Compound	Space group	Method	Miller's delta [pm/V]
Na5Ho4Si4O16F	I-4, tetragonal	r²SCAN	0.011